Calculated properties

Task: estimate the r2SCAN result for an Ag<sub>2</sub>Ca<sub>6</sub>Sr(001) slab (space group #12) (terminated by a half-occupied layer of Sr, with Ca beneath).
Answer: displacement of surface strontium atoms away from the middle of the slab -0.21 Å

Q: What does PBEsol give for AlIn<sub>2</sub>AsSb<sub>2</sub> (space group #119)?
A: The lowest zone-center optical phonon frequency (negative if imaginary) is 44.29 1/cm, the orientation-averaged phonon thermal conductivity at 300 K is 11.96 W/(m K), the phonon thermal conductivity perpendicular to the c-axis at 300 K is 13.00 W/(m K) and the average lattice thermal conductivity of the isotopically pure crystal at 300 K is 12.02 W/(m K).

Q: What does r2SCAN give for AlMgY (space group #189)?
A: The incompressibility is 60 GPa.

Task: estimate the r2SCAN+U result for Cs2KCoF6 (space group Immm).
Answer: calculated bandgap energy 2.54 eV

Task: estimate the r2SCAN result for amorphous Fe72Si14P7Ta7 (remark: a learned potential made the glass; some cells are partly ordered).
Answer: specific mass 7.99 g cm⁻³

Task: estimate the r2SCAN result for AlRu<sub>2</sub>Si (space group #225).
Answer: plasma energy 6.68 eV, r.m.s. Fermi speed 7.30 ×10⁵ m/s and resistivity–mean free path product (ρλ) 9.29 ×10⁻¹⁶ Ω m²

Task: estimate the r2SCAN+U result for NiCu<sub>2</sub>AgCl<sub>6</sub> (space group #2).
Answer: calculated bandgap energy 0.00 eV

Q: What does HSE06 give for C12H10CdN6O3 (space group P-1)?
A: The calculated bandgap energy is 4.03 eV.